PBEsol+DMFT predicts that the (100) facet of Rh3Sn [I4/mmm] (4.0 Å thick) has a Sommerfeld parameter γ of 32.036 mJ/(mol K²). r²SCAN gives Rh5Cu [Cm] an E_above_hull of 65 meV/atom, a cohesive energy per atom of 5.12 eV per atom, a N(E_F) of 1.40 per eV per atom, an unenhanced Sommerfeld coefficient γ of 19.74 mJ/(mol K²) and a ρ of 11.84 g/cm³.